DFT results

With vdW-DF3-opt1, we obtain for TlAsSe2 in R3m a unit cell volume (hexagonal axes, Z = 3) of 303.7 Å³ and a volume per atom of 25.31 Å³.
Calculations on Ta5Ti3C4 in R3m with r²SCAN yield a unit cell volume (hexagonal axes) of 488.5 Å³ and a number of formula units Z of 3.
Calculations on NiRuW2 in P4/mmm with r²SCAN yield a unit cell volume of 55.54 Å³, a number of formula units Z of 1 and a volume per atom of 13.89 Å³.
Calculations on AlLu2ScO6 in C2/m with MACE-MPA-0+D3(BJ) (machine-learned potential) yield a unit cell volume of 220.9 Å³ and a number of atoms in the cell of 20.